Computed values

formula & symmetry & functional & result \\
\hline
Ta2Si & I4/mcm, No. 140 & WC & density of states within about 0.2 eV of the Fermi level 0.552 states/eV per atom \\
RaPdH2 & P4/mbm, No. 127 & DFT (r2SCAN) & highest vibration at Γ, without the longitudinal shift 1581 cm⁻¹ \\